Calculated properties

Q: What does r²SCAN give for Ni3Bi2 (#72)?
A: The hyperbolic bandwidth is 0.00 eV and the average imaginary part of the interband relative permittivity (800–2500 nm) is 33.

Q: What does r2SCAN shifted to the HSE06 gap with spin–orbit coupling give for BiScIn2S6 (#11)?
A: The computed blueshift of the absorption onset from the bandgap is 0.19 eV, the direct-transition absorption onset at α = 10 × 10⁴ cm⁻¹ is 2.69 eV, the α_direct at λ = 589 nm is 0.00 per μm and the photovoltaic efficiency limit of a 0.5 μm film from direct optical transitions is 13.1 %.

Task: estimate the r2SCAN+rVV10 result for Cd4SiAs4 (#141).
Answer: volume 23.9 Å3/atom

Task: estimate the r2SCAN+rVV10 with HSE06 band edges result for I4/mmm Ca4Bi2O(001) on Pnma SrIn2O4(001).
Answer: valence band lineup (Ca4Bi2O measured from SrIn2O4) 4.21 eV and conduction band lineup (Ca4Bi2O measured from SrIn2O4) 1.64 eV